Task: estimate the HSE result for substitutional Ti on the Ga site (Ti_{Ga}) in In3GaP3As (space group Amm2, orthorhombic) (1 out of 4).
Answer: calculated HOMO-LUMO gap 1.490 eV, cell spin magnetic moment 1 μ_B and largest single-site spin moment (m_max) 0.866 μ_B

Task: estimate the HSE result for substitutional Sb on the S site (Sb_{S}) in galena (PbS) (12.5% Sb doping).
Answer: calculated HOMO-LUMO gap 0.000 eV

Q: What does r²SCANh give for substitutional Ag on the Cu site (Ag_{Cu}) in CuInSi2O6 (space group R3, rhombohedral) (1 out of 4)?
A: The calculated HOMO-LUMO gap is 1.429 eV.

Task: estimate the r²SCAN+rVV10 result for Cl substituting for Te (site 2 of 4) in Hg2ZnSTe2 (space group Cm) (1 in 12).
Answer: calculated HOMO-LUMO gap 0.000 eV

Task: estimate the GGA-PBEsol result for substitutional As on the Te site (As_{Te}) in Cs2PdSeTe (space group Cm, monoclinic) (1 out of 7).
Answer: calculated HOMO-LUMO gap 0.180 eV

Q: What does GGA-PBEsol give for Mg3BN3 (space group P4/mmm, tetragonal)?
A: The calculated HOMO-LUMO gap is 0.180 eV.

Task: estimate the DFT-LDA result for MgHg2Zn2Te5 (space group R3m, rhombohedral).
Answer: calculated HOMO-LUMO gap 0.085 eV

Task: estimate the DFT-LDA result for substitutional Pb on the In site (Pb_{In}) (site 1 of 4) in In4Ga4Se7Te (space group Pm, monoclinic) (25% Pb doping).
Answer: calculated HOMO-LUMO gap 0.000 eV

Q: What does vdW-DF2 give for substitutional Sb on the Te site (Sb_{Te}) (site 3 of 4) in CdHg5S2Te4 (space group P3m1, trigonal) (1 out of 12)?
A: The calculated HOMO-LUMO gap is 0.000 eV.

Task: estimate the r²SCAN+SOC result for CaSn3S4 (space group Cmmm, orthorhombic).
Answer: calculated HOMO-LUMO gap 0.057 eV

Q: What does TM give for substitutional F on the O site (F_{O}) (2-fold site) in AuAsO3 (space group C2/m, monoclinic) (1 out of 24)?
A: The calculated HOMO-LUMO gap is 0.000 eV.

Q: What does MS1 give for substitutional Sb on the Pb site (Sb_{Pb}) (site 2 of 3) in ordered PbSe0.75Te0.25 (space group Imm2, orthorhombic) (1 out of 16)?
A: The calculated HOMO-LUMO gap is 0.000 eV.

Q: What does HSE03 give for Te substituting for Br in a sheet of Sr2SeBr2 (1 in 14)?
A: The calculated HOMO-LUMO gap is 1.126 eV and the cell spin magnetic moment is 1 μ_B.

Q: What does HSE give for substitutional Ta on the Ti site (Ta_{Ti}) in AgCrTiS4 (space group I212121, orthorhombic) (1 out of 4) (remark: doubtful: the moment doesn't fit the electron count, so bands are partly filled on this k-mesh)?
A: The calculated HOMO-LUMO gap is 0.000 eV, the cell spin magnetic moment is 11.5 μ_B and the largest single-site spin moment (m_max) is 3.055 μ_B.

Task: estimate the GGA-PBEsol result for substitutional P on the Si site (P_{Si}) (site 5 of 6) in Si3Ge2Sn (space group Pm, monoclinic) (1 out of 12).
Answer: calculated HOMO-LUMO gap 0.000 eV

Q: What does GGA-PBEsol give for AlSiP3 (space group Pnma)?
A: The calculated HOMO-LUMO gap is 0.155 eV and the calculated width of the largest electronic gap close to E_F is 0.223 eV.